{"formula": "PbTi3O7", "sg": "Cm", "xc": "HSE", "unit cell volume [Å³]": 534.6, "number of atoms in the cell": 44}